When rhombohedral NbVCl6 [#146] is calculated with r2SCAN+U+rVV10, the largest atomic magnetic moment is 2.35 μB and the spontaneous magnetization is 0.00 T. We ran HSE06@PBE on cubic CsAu (caesium auride) [#221] (ε_[001] = -2.4%, uniaxial) and found that its theoretical bandgap is 0.98 eV. When unstrained CsAu (CsCl type, Pm-3m) is measured, the optical gap is 2.6 eV (298 K).